Computed values

Within r2SCAN+D3(BJ), N2S3O in Cc is found to have a unit cell volume of 431.7 Å³ and a number of atoms in the cell of 24. ScZrW4 in F-43m was studied in r2SCAN, where its cell volume equals 441.5 Å³ and its number of formula units Z equals 4. monoclinic Co₂Ti₃Si₄ in C2/m was studied in r2SCAN, where its volume of the unit cell equals 243.4 Å³ and its number of formula units Z equals 2. Within r2SCAN, monoclinic MoTi₃Si₂C₆ in C2 is found to have a volume of the unit cell (24 atoms) of 291.5 Å³.